DFT results

formula & space group & case & theory & reciprocal of the direction-averaged inverse hole effective mass [m₀] \\
\hline
Co2BiAsS2 & P21 & on the lattice of Ir2BiAsS2 & PBEsol+U & 0.348 \\